Computed values

Boltzmann equation in PET-MAD, on a structure that the potential relaxed and DFT didn't run on ReAlGe in I4mm, no. 107, temperature: 300 finished: share of the lattice thermal conductivity that is tunnelling between modes at 300 K by the Boltzmann equation in a learned potential = 0.26 %, share of the heat-carrying phonons' scattering that is by four-phonon collisions at 300 K by the Boltzmann equation in a learned potential = 4.5 %, free path beyond which half of the heat is carried at 300 K by the Boltzmann equation in a learned potential = 56.5 nm, lattice thermal conductivity along a at 300 K by the Boltzmann equation in a learned potential = 20.65 W/(m K), lattice thermal conductivity along b at 300 K by the Boltzmann equation in a learned potential = 20.65 W/(m K), lattice thermal conductivity along c at 300 K by the Boltzmann equation in a learned potential = 20.29 W/(m K)